First-principles data

With HSE06, we obtain for cubic NaLi3TiS4 (P-43m) a calculated lowest direct bandgap of 4.00 eV and a calculated electronic band gap E_g with SOC included of 3.74 eV. Calculations on a Cu (100)/BaHI (001) stack with r2SCAN+rVV10 (remark: this method failed a lab check: work of separation) yield an interfacial work of separation of 0.514 J/m². Calculations on rhombohedral LiBiIn2O6 (R3) with r2SCAN yield a hole effective mass in the ab plane of 4.5 m_0 and a hole effective mass along the c axis of 3.8 m_0. Calculations on hexagonal YAuSn (P6_3mc) with r2SCAN yield a dν/dP of the highest-wavenumber mode of 3.2 cm-1/GPa, a γ_i of the highest-frequency mode of 1.48, a minimum mode Grüneisen parameter for frequencies at or above 50 cm-1 of 1.48 and a K of 84 GPa.